Computed values

compound & symmetry & case & theory & DFT-LDA atomic volume [Å3/atom] & formation energy in the local density approximation [eV per atom] & largest atomic magnetic moment in the local density approximation [Bohr magnetons] \\
\hline
tetragonal Ba1 Ge1 Ni1 O1 & P4/nmm & compare: mixture & LDA & 16.84 & -1.549 & 0.00 \\